r²SCAN run on NH4YbP2O7 (P2_1/c, no. 14) finished: N-site V_zz = 0.86 ×10²¹ V/m², (V_xx − V_yy)/V_zz at the N site = 0.82, absolute value of the nuclear quadrupole coupling constant of nitrogen = 0.427 MHz, highest N NQR frequency = 0.407 MHz
r²SCAN run on MgCo3Ga2 (P4/mmm) finished: Mg-site V_zz = 0.36 ×10²¹ V/m², (V_xx − V_yy)/V_zz at the Mg site = 0.70, absolute value of the nuclear quadrupole coupling constant of magnesium = 1.76 MHz, highest Mg NQR frequency = 0.488 MHz, Ga-site V_zz = 0.97 ×10²¹ V/m², (V_xx − V_yy)/V_zz at the Ga site = 0.15
r²SCAN+U run on Ga2UBr6 (P2_1/c, no. 14) finished: Ga-site V_zz = -0.51 ×10²¹ V/m², (V_xx − V_yy)/V_zz at the Ga site = 0.61, absolute value of the nuclear quadrupole coupling constant of gallium = 2.12 MHz, highest Ga NQR frequency = 1.12 MHz
r²SCAN run on LaCo9Si4 (I4/mcm) finished: La-site V_zz = 2.71 ×10²¹ V/m², (V_xx − V_yy)/V_zz at the La site = 0.00, absolute value of the nuclear quadrupole coupling constant of lanthanum = 13.5 MHz, highest La NQR frequency = 2.89 MHz, Si-site V_zz = -1.79 ×10²¹ V/m², (V_xx − V_yy)/V_zz at the Si site = 0.35